Cu2 In3 Pd1 Y3 (P-62m) / TM / volume of the conventional unit cell (Z = 1) 187.4 Å³ / volume per atom 20.82 Å³
Br1 I2 Lu1 (P2_1/m) / r²SCAN+D3(BJ) / volume of the conventional unit cell (8 atoms) 294.5 Å³
Ag2 O4 Zn1 (I4_1/a) / MACE-MPA-0 (machine-learned potential) / volume of the conventional unit cell (Z = 4) 339.5 Å³
wurtzite ZnTe / PET-OMat-S (machine-learned potential) / volume of the conventional unit cell 118.3 Å³ / number of formula units Z 2
Ba3 Ir2 Mg1 O9 (P6_3/mmc) / r²SCAN / volume of the conventional unit cell 407.4 Å³ / number of formula units Z 2
tetragonal Pt2Si / AM05 / volume of the conventional unit cell (6 atoms) 91.30 Å³
Co1 Fe1 Ni1 Pt1 (Pmmm) / GGA-PBE / volume of the conventional unit cell 49.85 Å³ / number of formula units Z 1
C15 ScAl2 (Fd-3m) / DFT-LDA / volume of the conventional unit cell (Z = 8) 412.8 Å³ / volume per atom 17.20 Å³
Li4SrIn4Ge4 (P-3m1) / r²SCAN / volume of the conventional unit cell (Z = 1) 285.7 Å³
S5 Se3 Zr4 (Pm) / r²SCAN+D3(BJ)-ATM+SOC / volume of the conventional unit cell 289.6 Å³ / number of atoms in the cell 12 / volume per atom 24.13 Å³
Cu5 Ga1 Si1 (Cmcm) / r²SCAN / volume of the conventional unit cell 350.3 Å³ / number of atoms in the cell 28
Br1 Nd1 S1 (P2_1/c) / GGA-PBEsol / volume of the conventional unit cell (Z = 4) 322.8 Å³
Cu2 Mo1 Ti1 (P4mm) / DFT-LDA / volume of the conventional unit cell 53.17 Å³ / number of atoms in the cell 4
Hg1 Pb2 S2 Se1 (P1) / DFT-LDA / volume of the conventional unit cell 148.5 Å³ / number of atoms in the cell 6
Al3 Ga1 P3 Sb1 (Amm2) / GGA-PBEsol / volume of the conventional unit cell 357.1 Å³ / number of atoms in the cell 16
Ag1 F2 (Fm-3m) / PBE+D3(BJ) / volume of the conventional unit cell 158.5 Å³ / number of atoms in the cell 12 / volume per atom 13.20 Å³
Mo (Im-3m) / GGA-PBEsol / volume of the conventional unit cell (2 atoms) 30.64 Å³ / volume per atom 15.32 Å³
Bi1 F2 Pb2 Sb1 Zn2 (P4mm) / MS0 / volume of the conventional unit cell 174.7 Å³ / number of formula units Z 1
Cd1 Mg1 S2 Se2 Zn2 (Pm) / GGA-PBEsol / volume of the conventional unit cell 183.5 Å³ / number of atoms in the cell 8
Ge1 Mo1 O4 (P2_12_12) / r²SCAN+U / volume of the conventional unit cell 123.7 Å³ / number of atoms in the cell 12
Ag1 O3 Ta1 (Pm-3m) / PET-OMat-S (machine-learned potential) / volume of the conventional unit cell (Z = 1) 63.87 Å³
Heusler ScNi2In / r²SCAN / volume of the conventional unit cell (16 atoms) 240.8 Å³
Al9 Nb2 Ta1 Ti4 (Pmmm) / GGA-PBE / volume of the conventional unit cell (Z = 1) 261.8 Å³
LiTl4AcO8 (R3m) / r²SCAN / volume of the conventional unit cell (hexagonal axes, Z = 3) 659.4 Å³